DFT results

We ran r2SCAN on Cl3 Nd3 O6 U1 in P63/m and found that its root-mean-square displacement of chlorine along the c axis at 298 K is 0.101 Å and its √⟨u_⊥c²⟩ of Cl at 298 K is 0.105 Å.

We ran r2SCAN on Bi1 O6 Sr2 V1 in Cmc21 and found that its rms displacement of Sr along the a axis at 298 K is 0.097 Å, its rms displacement u_rms of Sr along [010] at T = 298 K is 0.113 Å, its root-mean-square displacement of strontium along the c axis at 298 K is 0.092 Å, its rms displacement of Bi along the a axis at 298 K is 0.097 Å, its rms displacement u_rms of Bi along [010] at T = 298 K is 0.087 Å and its root-mean-square displacement of bismuth along the c axis at 298 K is 0.081 Å.

We ran r2SCAN+rVV10 on Ba3 S7 Sn2 in P21/c and found that its rms displacement of Ba along the a axis at 298 K is 0.118 Å, its rms displacement u_rms of Ba along [010] at T = 298 K is 0.131 Å, its root-mean-square displacement of barium along the c axis at 298 K is 0.120 Å, its rms displacement of Sn along the a axis at 298 K is 0.108 Å, its rms displacement u_rms of Sn along [010] at T = 298 K is 0.109 Å and its root-mean-square displacement of tin along the c axis at 298 K is 0.112 Å.

When alpha-zinc pyrovanadate in C2/c is calculated with r2SCAN, the rms displacement of O along the a axis at 298 K is 0.130 Å, the rms displacement u_rms of O along [010] at T = 298 K is 0.118 Å and the root-mean-square displacement of oxygen along the c axis at 298 K is 0.113 Å.

When Hf1 Se3 Tl2 in P21/m is calculated with r2SCAN+rVV10, the rms displacement of Se along the a axis at 298 K is 0.112 Å, the rms displacement u_rms of Se along [010] at T = 298 K is 0.102 Å and the root-mean-square displacement of selenium along the c axis at 298 K is 0.120 Å.

We ran r2SCAN+rVV10 on Cs1 Rb1 S3 V1 in C2/m and found that its rms displacement of V along the a axis at 298 K is 0.122 Å, its rms displacement u_rms of V along [010] at T = 298 K is 0.120 Å, its root-mean-square displacement of vanadium along the c axis at 298 K is 0.119 Å, its rms displacement of S along the a axis at 298 K is 0.150 Å, its rms displacement u_rms of S along [010] at T = 298 K is 0.160 Å and its root-mean-square displacement of sulfur along the c axis at 298 K is 0.147 Å.

When Ir1 Si1 Ti1 in Pnma is calculated with r2SCAN, the rms displacement of Si along the a axis at 298 K is 0.067 Å, the rms displacement u_rms of Si along [010] at T = 298 K is 0.063 Å and the root-mean-square displacement of silicon along the c axis at 298 K is 0.068 Å.

When dibarium trisilicate in P21/c is calculated with r2SCAN, the rms displacement of O along the a axis at 298 K is 0.115 Å, the rms displacement u_rms of O along [010] at T = 298 K is 0.110 Å and the root-mean-square displacement of oxygen along the c axis at 298 K is 0.104 Å.

When Mg2 S1 Se1 in P-4m2 is calculated with r2SCAN, the root-mean-square displacement of magnesium along the c axis at 298 K is 0.118 Å, the √⟨u_⊥c²⟩ of Mg at 298 K is 0.117 Å, the root-mean-square displacement of selenium along the c axis at 298 K is 0.111 Å, the √⟨u_⊥c²⟩ of Se at 298 K is 0.110 Å, the root-mean-square displacement of sulfur along the c axis at 298 K is 0.111 Å and the √⟨u_⊥c²⟩ of S at 298 K is 0.109 Å.

We ran r2SCAN+U on Ca3Ni3PdO8 in R-3m and found that its root-mean-square displacement of oxygen along the c axis at 298 K is 0.071 Å and its √⟨u_⊥c²⟩ of O at 298 K is 0.071 Å.

We ran r2SCAN+U on Co1 O6 U2 in P321 and found that its root-mean-square displacement of cobalt along the c axis at 298 K is 0.089 Å, its √⟨u_⊥c²⟩ of Co at 298 K is 0.071 Å, its root-mean-square displacement of uranium along the c axis at 298 K is 0.057 Å, its √⟨u_⊥c²⟩ of U at 298 K is 0.062 Å, its root-mean-square displacement of oxygen along the c axis at 298 K is 0.090 Å and its √⟨u_⊥c²⟩ of O at 298 K is 0.088 Å.

When Mg2ZnN2 in C2/m is calculated with r2SCAN, the rms displacement of N along the a axis at 298 K is 0.083 Å, the rms displacement u_rms of N along [010] at T = 298 K is 0.076 Å and the root-mean-square displacement of nitrogen along the c axis at 298 K is 0.080 Å.

When Cu3 Se3 Ta1 Te1 in R3m is calculated with r2SCAN, the root-mean-square displacement of selenium along the c axis at 298 K is 0.104 Å and the √⟨u_⊥c²⟩ of Se at 298 K is 0.101 Å.

We ran r2SCAN+rVV10 on Bi4 Ca1 Mg5 in P-3m1 and found that its root-mean-square displacement of calcium along the c axis at 298 K is 0.118 Å, its √⟨u_⊥c²⟩ of Ca at 298 K is 0.126 Å, its root-mean-square displacement of magnesium along the c axis at 298 K is 0.135 Å, its √⟨u_⊥c²⟩ of Mg at 298 K is 0.136 Å, its root-mean-square displacement of bismuth along the c axis at 298 K is 0.111 Å and its √⟨u_⊥c²⟩ of Bi at 298 K is 0.119 Å.

When Be1 Cu2 Ge1 Te4 in I-4 is calculated with r2SCAN+rVV10, the root-mean-square displacement of copper along the c axis at 298 K is 0.119 Å, the √⟨u_⊥c²⟩ of Cu at 298 K is 0.118 Å, the root-mean-square displacement of beryllium along the c axis at 298 K is 0.110 Å, the √⟨u_⊥c²⟩ of Be at 298 K is 0.112 Å, the root-mean-square displacement of germanium along the c axis at 298 K is 0.093 Å and the √⟨u_⊥c²⟩ of Ge at 298 K is 0.097 Å.

We ran r2SCAN+U on Co1 La2 O6 Pt1 in P21/c and found that its rms displacement of La along the a axis at 298 K is 0.077 Å, its rms displacement u_rms of La along [010] at T = 298 K is 0.077 Å, its root-mean-square displacement of lanthanum along the c axis at 298 K is 0.074 Å, its rms displacement of Co along the a axis at 298 K is 0.071 Å, its rms displacement u_rms of Co along [010] at T = 298 K is 0.072 Å and its root-mean-square displacement of cobalt along the c axis at 298 K is 0.068 Å.